Compound; Space group; Method; Result
Sc₂BiLuO₆; P4/mmm, #123; PBEsol; conventional cell volume (Z = 1) 127.4 Å³
HfCs₁₂SiTe₂F₁₆; Cmmm, #65; r2SCAN+rVV10; conventional cell volume (Z = 2) 1662 Å³
rock-salt sodium hydride; -; vdW-DF2; "conventional cell volume 111.1 Å³; number of atoms in the cell 8; volume per atom 13.89 Å³"
In₃Sc₃Y₂N₈; Pmm2, #25; PBE; "conventional cell volume (16 atoms) 206.6 Å³; volume per atom 12.91 Å³"